Calculated properties

When GaAl2N3 (I4/mmm) (at 5 gigapascals) is calculated with r2SCAN meta-GGA, the atomic volume is 8.5 Å³/atom.
When the P(S) defect (site 1 of 3) in Ga4TeS3 (Cm) (substituted fraction x = 1/12) is calculated with r²SCAN+D3(BJ), the cell parameter a is 15.92 angstrom, the unit-cell edge length b is 3.744 angstrom, the lattice parameter c is 6.440 angstrom, the average distance from the impurity site to the 3 nearest atoms is 2.336 angstrom and the atomic volume change ΔΩ/Ω_0 is -1.158 %.
When the (001) surface of ScIrAl2 (Cmcm) (3.5 Å film) is calculated with DFT (PBEsol), the electron work function is 3.62 eV.
When Y10Al3Bi3 (P-62m) is calculated with r2SCAN meta-GGA, the occupation n_6p per Bi atom is 3.7 and the occupied Bi 6p band centre relative to E_F is -3.07 eV.
When Te on Hg's site in Mg3HgTe4 (P-43m) is calculated with r²SCAN+rVV10 with HSE06 band edges (remark: further charges may be stable), the ZPL position for electron capture by a center of charge +1 is 1.27 eV, the relaxation energy E_rel (electron capture, initial charge +1) is 0.53 eV, the mean phonon energy ħω for electron capture at q = +1 is 18 meV, the lower limit of the Huang-Rhys parameter for electron capture at q = +1 is 29.0, the classical barrier for electron capture by multiphonon emission at a center of charge +1 is 0.26 eV and the emission peak energy for radiative electron capture in charge state +1 is 0.74 eV.
We ran LDA (VWN) on Sc2TiCu (P4/mmm) (-1.5% uniaxial strain along [001], other dimensions held) and found that its density of states N(E) averaged over approximately E_F ± 0.2 eV is 1.165 states/eV per atom and its average Fermi velocity is 2.415 10⁵ m/s.
We ran HSE06 hybrid DFT on CuC12N4H8Br2 (P-1) and found that its calculated smallest direct band-gap energy E_g,dir is 3.33 eV.
We ran r²SCAN+rVV10 on monoclinic europium(II) iodide and found that its absolute local spin moment on Eu including SOC is 6.92 Bohr magnetons and its net spin moment μ_S from a spin-orbit calculation is 6.98 μB per formula unit.